Calculated properties

## FeC4PH12Br4 [F-43m]
r²SCAN+rVV10 results
unit-cell volume: 1312 Å³
number of formula units Z: 4
volume per atom: 14.91 Å³

## magnesium vanadium oxide (MgV$_{2}$O$_{5}$) [#63]
r²SCAN+U+rVV10 results
volume of the unit cell: 400.3 Å³
number of atoms in the cell: 32